Calculated properties

Q: What does r²SCAN+U give for MnFeNb4O12 [P21212]?
A: The calculated electronic band gap is 2.10 eV.

Q: What does HSE06 give for tetragonal AcBa2TlF8 [I-4m2, #119]?
A: The calculated electronic band gap is 6.29 eV.

Task: estimate the HSE06 result for langasite-type HfGa5La3O14.
Answer: calculated electronic band gap 5.58 eV

Q: What does GW (G0W0@r²SCAN) give for InSbS [C2/m]?
A: The calculated electronic band gap is 1.65 eV.

Task: estimate the HSE06 result for NbW2Al [P4/mmm] (P4/mmm order with 33% unlike pairs).
Answer: calculated electronic band gap 0.00 eV

Task: estimate the HSE06 result for Aurivillius-phase barium bismuth tantalate [I4/mmm, #139].
Answer: calculated electronic band gap 3.53 eV

Task: estimate the HSE06 result for tetragonal InSr2O3Br [P4/nmm, #129].
Answer: calculated electronic band gap 3.63 eV

Task: estimate the LDA result for ferruccite (sodium fluoborate) [Cmcm, #63] (P = 4.5 GPa).
Answer: calculated electronic band gap 8.17 eV

Q: What does HISS give for the (100) face of monoclinic Nb8TaTi2 [C2/m, #12] (film 11.6 angstroms in thickness)?
A: The calculated electronic band gap is 0.00 eV.

Q: What does HSE06 give for hexagonal Nb3SeS3 [P6_3/m, #176]?
A: The calculated electronic band gap is 0.00 eV.

Measurements on BaTiO3 (P4mm) find a band gap of 3.2 eV (undoped).
Q: What does HSE06 give for the (110) face of monoclinic barium titanium oxide [C2/c, #15] (film 15.1 angstroms in thickness)?
A: The calculated electronic band gap is 5.17 eV.

Q: What does HSE12s give for monoclinic GaMnB [C2/m, #12] (remark: doubtful)?
A: The calculated electronic band gap is 0.29 eV.

Q: What does PBEsol+DMFT give for Mn4CuC2As [P-6m2]?
A: The calculated electronic band gap is 0.00 eV.

Q: What does r2SCAN give for rhombohedral HgPbO3 [R-3, #148]?
A: The calculated electronic band gap is 0.00 eV.

Task: estimate the HSE06 result for orthorhombic Cu2BiYSr2O7 [Ima2, #46].
Answer: calculated electronic band gap 2.17 eV

Q: What does PBEsol give for orthorhombic Ni4NdSi [Cmmm, #65]?
A: The calculated electronic band gap is 0.00 eV.